formula	symmetry	system	theory	ion-clamped dielectric constant (Eg increased to the HSE06 value)	static dielectric constant ε0 with a scissor correction to the HSE06 gap
ZnTe	F-43m	carriers: both	PBEsol, with the gap widened to HSE06's	7.6	10.4
HgCd2S3	Imm2	-	PBEsol, with the gap widened to HSE06's	6.2	12.2
GaAlN2	P3m1	-	PBEsol, with the gap widened to HSE06's	4.6	8.8
zinc blende MgTe	-	-	PBEsol, with the gap widened to HSE06's	4.9	7.1